| formula | space group | method | result |
|---|---|---|---|
| Ag3CoZr4 | P4/mmm, No. 123 | r²SCAN | unit cell volume 151.8 Å³; number of formula units Z 1 |
| sodium tetratungstate | P-1, No. 2 | r²SCAN | unit-cell volume (Z = 1) 262.0 Å³ |
| Ca8Rh2Co3 | Pm-3m | GGA-PBE | volume of the conventional unit cell 323.4 Å³; number of formula units Z 1 |
| Nb3NiBiPb3O13 | Pc, No. 7 | r²SCAN | volume of the unit cell (Z = 2) 593.0 Å³ |